Computed values

r²SCAN predicts that interstitial Ag in HfZr2N4 in Cmcm (remark: may include the filling of a band) has a binding energy of a single interstitial Ag atom of -4.54 eV.